{"compound": "C₅Ta₃W₂", "space_group": "R-3m", "method": "PET-OMat-S (machine-learned potential)", "cell volume V (hexagonal axes, Z = 3) [Å³]": 328.0, "volume per atom [Å³]": 10.93}
{"compound": "GaInO₄Zn", "space_group": "R3m", "method": "SevenNet-l3i5 (machine-learned potential)", "unit cell volume (hexagonal axes, 21 atoms) [Å³]": 255.4}
{"compound": "O₂Zr", "space_group": "Pbcn", "method": "PET-OMat-S (machine-learned potential)", "unit cell volume [Å³]": 152.9, "number of atoms in the cell": 12}
{"compound": "C₃Sn₂Ta₅", "space_group": "R-3m", "method": "PBEsol", "cell volume (hexagonal axes) [Å³]": 433.3, "number of atoms in the cell": 30, "volume per atom [Å³]": 14.44}
{"compound": "HfMo₂N₆Nb₃", "space_group": "P3m1", "method": "BEEF-vdW", "volume of the unit cell (12 atoms) [Å³]": 128.8}
{"compound": "Hg₂Pb₄SnTe₇", "space_group": "R3m", "method": "PBEsol", "cell volume (hexagonal axes) [Å³]": 1308, "number of atoms in the cell": 42, "volume per atom [Å³]": 31.15}
{"compound": "NiO₄S", "space_group": "Pmn2₁", "method": "r2SCAN+U", "unit cell volume (Z = 2) [Å³]": 125.5}
{"compound": "high tridymite (O₂Si)", "method": "PBE", "cell volume (12 atoms) [Å³]": 207.6}
{"compound": "CoSnZn", "space_group": "Ama2", "method": "r2SCAN", "cell volume (12 atoms) [Å³]": 201.2}
{"compound": "BeMg₂N₂", "space_group": "P2₁/c", "method": "r2SCAN", "unit-cell volume [Å³]": 212.8, "number of atoms in the cell": 20}
{"compound": "Pb3SnS4", "space_group": "Pmm2", "method": "rev-vdW-DF2", "unit cell volume (Z = 1) [Å³]": 208.9}
{"compound": "CoNiSi₂", "space_group": "Pmc2₁", "method": "PET-OMat-S (machine-learned potential)", "unit cell volume (Z = 2) [Å³]": 95.34}